DFT results

1. Er₂CrS₄ (erbium chromium sulfide) (space group Pca2₁): DFT-r2SCAN mean Bader atomic volume of erbium 14.7 Å3, mean Bader atomic volume of chromium 11.9 Å3, mean Bader atomic volume of sulfur 26.0 Å3
2. EuSc₂Te₄ (europium scandium telluride) (space group P2/m): r²SCAN+rVV10 mean Bader atomic volume of europium 21.4 Å3, mean Bader atomic volume of scandium 11.9 Å3, mean Bader atomic volume of tellurium 44.8 Å3
3. Mg2IrBi (space group P4/mmm): DFT-r2SCAN mean Bader atomic volume of magnesium 6.4 Å3, mean Bader atomic volume of iridium 33.2 Å3, mean Bader atomic volume of bismuth 36.3 Å3
4. Cs₂CuHgBr₅ (cesium copper mercury bromide) (space group Cmc2₁): r²SCAN+rVV10 mean Bader atomic volume of cesium 37.5 Å3, mean Bader atomic volume of copper 16.2 Å3, mean Bader atomic volume of mercury 22.0 Å3, mean Bader atomic volume of bromine 38.0 Å3
5. La₂YMgTe₅ (lanthanum yttrium magnesium telluride) (space group Cmc2₁): r²SCAN+rVV10 mean Bader atomic volume of lanthanum 24.4 Å3, mean Bader atomic volume of yttrium 16.6 Å3, mean Bader atomic volume of magnesium 6.8 Å3, mean Bader atomic volume of tellurium 42.3 Å3
6. MoPt14Cu (space group P4/mmm): DFT-r2SCAN mean Bader atomic volume of molybdenum 11.8 Å3, mean Bader atomic volume of platinum 15.7 Å3, mean Bader atomic volume of copper 9.9 Å3
7. MoOF₄ (space group P2₁/c): r²SCAN+rVV10 mean Bader atomic volume of molybdenum 8.7 Å3, mean Bader atomic volume of oxygen 16.9 Å3, mean Bader atomic volume of fluorine 14.4 Å3
8. Sc3NiIr2Sn3 (space group P-62m): DFT-r2SCAN mean Bader atomic volume of scandium 10.6 Å3, mean Bader atomic volume of nickel 15.6 Å3, mean Bader atomic volume of iridium 25.7 Å3, mean Bader atomic volume of tin 21.4 Å3
9. Ca3In3Al (space group C2/m): DFT-r2SCAN mean Bader atomic volume of calcium 16.5 Å3, mean Bader atomic volume of indium 42.0 Å3, mean Bader atomic volume of aluminum 23.9 Å3
10. CoGa2Al (space group Cmcm): DFT-r2SCAN mean Bader atomic volume of cobalt 16.7 Å3, mean Bader atomic volume of gallium 15.0 Å3, mean Bader atomic volume of aluminum 8.8 Å3
11. AgC₂N₂H₄S (space group P1̄): r²SCAN+rVV10 mean Bader atomic volume of silver 20.7 Å3, mean Bader atomic volume of carbon 9.0 Å3, mean Bader atomic volume of nitrogen 14.9 Å3, mean Bader atomic volume of hydrogen 4.8 Å3, mean Bader atomic volume of sulfur 26.1 Å3
12. Hf3CuAl3Ge2 (space group P-62m): DFT-r2SCAN mean Bader atomic volume of hafnium 15.3 Å3, mean Bader atomic volume of copper 22.6 Å3, mean Bader atomic volume of aluminum 10.0 Å3, mean Bader atomic volume of germanium 25.4 Å3
13. LaIn₃S₆ (lanthanum indium sulfide) (space group P2₁/m): DFT-r2SCAN mean Bader atomic volume of lanthanum 20.0 Å3, mean Bader atomic volume of indium 15.7 Å3, mean Bader atomic volume of sulfur 26.5 Å3
14. K₂Mn₂Si₃O₉ (space group Pc): r²SCAN+U mean Bader atomic volume of potassium 20.3 Å3, mean Bader atomic volume of manganese 11.5 Å3, mean Bader atomic volume of silicon 2.8 Å3, mean Bader atomic volume of oxygen 16.9 Å3
15. La2Ir3GaGe4 (space group P-4m2): DFT-r2SCAN mean Bader atomic volume of lanthanum 20.8 Å3, mean Bader atomic volume of iridium 23.1 Å3, mean Bader atomic volume of gallium 16.2 Å3, mean Bader atomic volume of germanium 16.1 Å3
16. CuMnCrS4 (space group Imma): DFT-r2SCAN mean Bader atomic volume of copper 13.5 Å3, mean Bader atomic volume of manganese 9.3 Å3, mean Bader atomic volume of chromium 9.4 Å3, mean Bader atomic volume of sulfur 21.7 Å3